r2SCAN meta-GGA predicts that a (103) slab of tetragonal Sr$_2$IrO$_4$ (distrontium iridium tetroxide) [No. 142] (terminated by SrO (out of Sr$_2$IrO$_2$) over O, SrIrO (out of Sr$_2$IrO$_2$), O, O, Sr$_2$IrO$_2$, O, O, Sr$_2$IrO$_2$ and O) has a directionally averaged tensile surface stress of 0.9 N/m.

r2SCAN meta-GGA predicts that the trigonal Ca$_3$SeS$_2$(10$\bar{1}$2) surface [No. 164] (terminated by Ca$_3$SeS$_2$ over Ca$_3$SeS$_2$) has a directionally averaged tensile surface stress of 1.1 N/m.

r2SCAN meta-GGA predicts that the tetragonal YCo$_4$B$_4$(101) surface [No. 137] (terminated by half a layer of Y$_2$B$_2$ over Co, Co$_2$B$_3$, Co, Co, Co$_2$B$_3$, Co, Y$_2$B$_2$ and Co) has a directionally averaged tensile surface stress of 3.6 N/m.

r2SCAN+rVV10 predicts that the (010) surface of AgSn2Sb3 [Cc] (ending in half a plane of Sn2Sb2 over AgSnSb2) has a directionally averaged tensile surface stress of 1.1 N/m.